DFT results

| Crystal | Space group | Case | Functional | Remark | Result |
|---|---|---|---|---|---|
| Ni8GeSi7 | P-1 | dilute P solute | r2SCAN meta-GGA | it replaces Ge | solution enthalpy at the solid solubility limit 0.01 eV; solute-induced volume change -2.8 Å³ per solute atom |
| TmMn12 | I-4m2, No. 119 | dilute-limit Ta incorporation | r2SCAN meta-GGA | it replaces Mn; 4f moments left out | solution enthalpy at the solid solubility limit 0.59 eV; solute-induced volume change -1.4 Å³ per solute atom; impurity moment μ_imp 0.4 μB |
| W2C | P-31m, No. 162 | dilute O_C center | r2SCAN meta-GGA | - | solution enthalpy at the solid solubility limit 2.49 eV; solute-induced volume change 1.5 Å³ per solute atom |
| tetragonal SrRuO3 | I4/mcm, No. 140 | dilute-limit Nb incorporation | r2SCAN meta-GGA | it replaces Ru | solution enthalpy at the solid solubility limit -0.06 eV; solute-induced volume change 4.0 Å³ per solute atom |
| Pd4S | P-421c, No. 114 | dilute Mg_Pd center | r2SCAN meta-GGA | - | solution enthalpy at the solid solubility limit 0.69 eV; solute-induced volume change 2.4 Å³ per solute atom |